Crystal	Space group	Case	Functional	Remark	Calculated bandgap [eV]	measured
mercury zinc sulfide HgZnS2	R3m	-	HSE06 hybrid DFT	-	1.42	-
LaAuTeS	R-3m	-	HSE06 hybrid DFT	-	0.20	-
iron oxide Fe9O10	P-1	-	r2SCAN+U+rVV10	-	1.31	-
intermetallic Li2RuGa3	R-3m	-	PBEsol+DMFT	-	0.00	-
Pr2Ir2Ga	C2/c	-	HSE06 hybrid DFT	4f levels left out	0.00	-
magnesium gold niobium oxide Mg2Au3NbO6	C2/m	-	HSE06 hybrid DFT	-	1.56	-
rubidium potassium sulfide RbKS2	P-62m	-	HSE06 hybrid DFT	-	2.66	-
intermetallic CaMgIn2	Pnma	-	r2SCAN meta-GGA	-	0.00	-
K2Al2As2O7	P-3m1	-	HSE06 hybrid DFT	-	5.66	-
NaAs4O6Br	Pnma	-	r2SCAN+rVV10	-	3.58	-
IrBrCl2	Cm	-	HSE06 hybrid DFT	-	3.06	-
titanium platinum tin silicide Ti2Pt2SnSi	R3m	-	PBE0	-	2.06	-
holmium chromium boride HoCrB4	Pbam	-	r2SCAN meta-GGA	4f levels left out	0.00	-
rubidium erbium protactinium telluride Rb2Er2PaTe6	C2/m	-	HSE06 hybrid DFT	4f levels left out	1.96	-
C10H13NO4	P-1	-	HSE06 hybrid DFT	-	3.65	-
rhenium silicide Re4Si7	Cm	-	HSE06+D3	-	0.32	ReSi1.75 (alloy, triclinic, P1): band gap 0.12 eV (298 K, indirect, optical measurements)
lanthanum sulfobromide	P4/nmm	-	HSE06+D3(BJ)	-	3.75	-
Cs3NaMoWO8	P3m1	-	HSE06 hybrid DFT	-	6.36	-
intermetallic Rh3IrIn4	P4/mmm	-	HSE06 hybrid DFT	-	0.00	-
intermetallic MgTiTa (110) surface	P4/nmm	film 6.9 angstroms in thickness	DFT (PBEsol)	-	0.00	-
zinc(II) selenide	Pnnm	-	HSE06 hybrid DFT	-	2.52	ZnSe (cubic, F-43m): band gap 2.6 eV
intermetallic Mo3Rh	Pm-3n	using the Nb3Rh cell parameters	DFT-LDA	-	0.00	-
Ag2CuSbTe4	I-42m	+2% uniaxial strain along [100]	r2SCAN+rVV10	-	0.00	-
yttrium sesquisulfide	C2/c	-	DD-PBE0	-	2.98	Y2S3 (monoclinic, P21/m): band gap 2.58 eV
Ge2N2O	Cmc21	under uniaxial strain of -2% in the [010] direction	DFT-LDA	-	2.92	-
C24H32CdN4O14S2	P-1	-	HSE06 hybrid DFT	-	3.90	-
BaMgO2	P3121	-	HSE06 hybrid DFT	-	4.76	-
Cs2SrPbBr6	P4/mmm	-	HSE06 hybrid DFT	-	2.86	-
Cd2Zn2SeTe3	Pmm2	-	HSE06 hybrid DFT	-	1.53	-
Rh2OS2	P-3c1	-	r2SCAN+rVV10	-	0.88	-
Zr(SeO4)2	Pnma	-	HSE06 hybrid DFT	-	4.88	-
hafnium zirconium nitride Hf2Zr3N5	I4/mmm	-	r2SCAN+SOC	-	0.00	-